Calculated properties

HSE06 run on Al₂O₃ glass, Cᵢ (remark: this method failed its lab check; a learned potential made the glass) finished: standard deviation of the (+3/+2) charge transition level above the VBM across sites = 0.50 eV, standard deviation of the (+2/+1) charge transition level above the VBM across sites = 0.51 eV, standard deviation of the (+1/0) charge transition level above the VBM across sites = 0.64 eV, standard deviation of the (0/-1) charge transition level above the VBM across sites = 0.25 eV, standard deviation of the (-1/-2) charge transition level above the VBM across sites = 0.19 eV, standard deviation of the (-2/-3) charge transition level above the VBM across sites = 0.61 eV
HSE06 run on InGaZnO₄ glass, Hᵢ (remark: this method failed its lab check; a learned potential made the glass; often metastable) finished: standard deviation of the (+1/-1) charge transition level above the VBM across sites = 0.12 eV
HSE06 run on Ga₂O₃ glass, S_{O} (remark: this method failed its lab check; a learned potential made the glass) finished: standard deviation of the (+2/+1) charge transition level above the VBM across sites = 0.68 eV, standard deviation of the (+1/0) charge transition level above the VBM across sites = 0.53 eV, standard deviation of the (+2/0) charge transition level above the VBM across sites = 0.59 eV
HSE06 run on GeO₂ glass, Nᵢ (remark: this method failed its lab check; a learned potential made the glass; often metastable) finished: standard deviation of the (-1/-2) charge transition level above the VBM across sites = 0.34 eV
HSE06 run on Si₄N₂O₅ glass, Y_{Si} (remark: this method failed its lab check in oxides; a learned potential made the glass; HSE06 spreads holes too much in silica) finished: standard deviation of the (0/-1) charge transition level above the VBM across sites = 0.23 eV
HSE06 run on Si₂N₂O glass, Ge_{Si} (remark: this method failed its lab check in oxides; a learned potential made the glass; the carrier often lies away from the defect) finished: standard deviation of the (+1/0) charge transition level above the VBM across sites = 0.31 eV
HSE06 run on amorphous HfO2, Cd on Hf's site (remark: this method failed its lab check; a learned potential made the glass) finished: standard deviation of the (0/-1) charge transition level above the VBM across sites = 0.45 eV, standard deviation of the (-1/-2) charge transition level above the VBM across sites = 0.25 eV, standard deviation of the (0/-2) charge transition level above the VBM across sites = 0.18 eV